Os1 Sc6 Zn5 in #65 by r2SCAN meta-GGA → interband imaginary permittivity ε″ at 3 eV 13, interband imaginary permittivity ε″ at 5 eV 8.8